First-principles data

Within DFT-r2SCAN, Au5Sn (R32, no. 155) is found to have a unit cell volume (hexagonal axes) of 331.0 Å³ and a number of atoms in the cell of 18.

LiTaO3 (P4/mbm) was studied in SevenNet-l3i5+D3(BJ) (machine-learned potential), where its volume of the unit cell (10 atoms) equals 114.3 Å³.

Pb4SSeTe2 (P2/m) was studied in DFT-HSE06, where its volume of the conventional unit cell equals 248.7 Å³ and its number of formula units Z equals 1.

Within DFT-r2SCAN, Ta5TiC3 (P3m1, no. 156) is found to have a volume of the conventional unit cell of 123.1 Å³, a number of formula units Z of 1 and a volume per atom of 13.68 Å³.

Within DFT-r2SCAN, CsTi5O8 (P1) is found to have a cell volume (56 atoms) of 730.2 Å³.

ordered Si0.5Ge0.125Sn0.375 (Cmm2, no. 35) was studied in GFN1-xTB (tight binding) (remark: doubtful: this method may have relaxed the cell to another structure than the given one), where its cell volume V (16 atoms) equals 395.3 Å³.

Within DFT-r2SCAN, Be5CdTe6 (P31m, no. 157) is found to have a cell volume (Z = 1) of 293.2 Å³.

GeSi7 (Pmm2, no. 25) was studied in DFT-PBEsol, where its volume of the conventional unit cell equals 162.7 Å³, its number of formula units Z equals 1 and its volume per atom equals 20.34 Å³.

Within DFT-r2SCAN, Mg2IrGa (P63/mmc) is found to have a cell volume (Z = 2) of 139.0 Å³.

Mg7MnSc16O32 (P-43m, no. 215) was studied in r2SCAN0, where its unit-cell volume equals 663.6 Å³, its number of atoms in the cell equals 56 and its volume per atom equals 11.85 Å³.

Within PET-OMat-S (machine-learned potential), Ag3NbS2Se2 (Cmm2, no. 35) is found to have a unit cell volume (16 atoms) of 465.2 Å³.

Within DFT-HSE06, Li2TiN2 (Ibam, no. 72) is found to have a unit cell volume of 229.0 Å³ and a number of formula units Z of 4.

Heusler LaAg2In was studied in DFT-PBE, where its unit cell volume (16 atoms) equals 381.4 Å³.

Within PBE+D3(BJ), W2Se3Te (P-3m1) is found to have a volume of the unit cell of 250.7 Å³, a number of formula units Z of 2 and a volume per atom of 20.89 Å³.

Within r2SCAN+rVV10, half-Heusler yttrium platinum bismuthide is found to have a volume of the unit cell of 297.4 Å³, a number of formula units Z of 4 and a volume per atom of 24.78 Å³.

Mg2Ga5 (C2/m, no. 12) was studied in DFT-r2SCAN, where its cell volume V (Z = 2) equals 252.8 Å³ and its volume per atom equals 18.06 Å³.

CaAgAs (P63/mmc) was studied in PET-MAD-S 1.6 (machine-learned potential), where its conventional cell volume (Z = 2) equals 134.4 Å³.

Within rigid-ion Morse (force field), TiO2 (titanium dioxide) (P3221, no. 154) is found to have a volume of the conventional unit cell of 172.7 Å³ and a number of atoms in the cell of 9.

HfTiZr2S8 (C2) was studied in MACE-MPA-0+D3(BJ) (machine-learned potential), where its unit cell volume equals 510.5 Å³ and its number of formula units Z equals 2.

Within r2SCAN+rVV10, K3SeS2 (Immm, no. 71) is found to have a unit-cell volume of 797.0 Å³ and a number of formula units Z of 4.

Within DFT (LDA), V4CN3 (Cmmm, no. 65) is found to have a unit cell volume (Z = 2) of 134.8 Å³ and a volume per atom of 8.423 Å³.

Ag5Cu2Au (Amm2, no. 38) was studied in DFT-r2SCAN, where its volume of the conventional unit cell equals 512.7 Å³ and its number of atoms in the cell equals 32.

AuScGa2 (Fm-3m, no. 225) was studied in DFT-PBE, where its unit cell volume (16 atoms) equals 287.3 Å³.

OsTlOCl4 (C2/m, no. 12) was studied in rVV10, where its unit cell volume (14 atoms) equals 311.6 Å³.